{"formula": "glassy SiLaAlON (23.6 at.% Si, 10.2 at.% La, 6.9 at.% Al, 32.7 at.% O and 26.7 at.% N)", "xc": "r2SCAN+rVV10", "remark": "a learned potential made the glass; this method failed its lab check; its conductivities tend to be low", "Allen-Feldman thermal conductivity at 300 K [W/(m K)]": 0.815, "thermal diffusivity at 300 K [mm²/s]": 0.403}
{"formula": "CeCdF6", "sg": "R-3", "xc": "r²SCAN", "net moment [μB/atom]": 0.00}
{"formula": "TaNbNi14", "sg": "P4/mmm", "xc": "r²SCAN", "net spin moment (with spin-orbit coupling) [μB per formula unit]": 4.63}
{"formula": "Ba3Hf2O7", "sg": "I4/mmm", "xc": "the RPA on formation and cohesion (on r2SCAN's orbitals)", "cohesive energy by the RPA [eV per atom]": 6.48, "formation energy by the RPA [eV per atom]": -3.54}
{"formula": "Cs3Ba2PuO6", "sg": "C2/m", "xc": "r²SCAN", "energy of formation [eV/atom]": -2.47}
{"formula": "KAg2RhF6", "sg": "R-3", "xc": "r²SCAN", "mean Bader basin volume (K) [Å³]": 18.5, "mean Bader basin volume (Ag) [Å³]": 21.2, "mean Bader basin volume (Rh) [Å³]": 11.8, "mean Bader basin volume (F) [Å³]": 13.7}
{"formula": "CsScVBr6", "sg": "P312", "xc": "r2SCAN+U+rVV10 shifted to the HSE06 gap", "refractive index at long wavelengths": 1.78, "electronic permittivity": 3.16, "refractive index at 589 nm": 1.82, "birefringence at long wavelengths": 0.022, "birefringence at 589 nm": 0.032, "Abbe number": 22}
{"formula": "Fm-3m MgO(100) on I-42d CdGeAs2(100)", "xc": "r2SCAN+rVV10", "work of separation [J/m²]": 0.603, "shortest distance across [Å]": 1.93, "interface dipole [eV]": -1.54}
{"formula": "melt-quenched amorphous Fe-B (31 at.% B, balance Fe)", "xc": "r²SCAN", "remark": "a learned potential made the glass", "density [g/cm³]": 7.12}
{"formula": "Tb7MnBr12", "sg": "R-3", "xc": "r2SCAN+rVV10", "electron mass (in the ab plane) [m_e]": 10, "electron mass (along c) [m_e]": 3.7}
{"formula": "hafnium trisulfide", "sg": "Cmcm", "case": "(170) surface plane, S termination above S, Hf, S, S, S, S, Hf, S and Hf, from the bulk band edges", "xc": "HSE", "surface electron affinity [eV]": 4.51}
{"formula": "Co3Ir", "sg": "P-6m2", "xc": "r²SCAN", "magnetisation [T]": 1.49, "spin polarisation at Fermi level [%]": -45}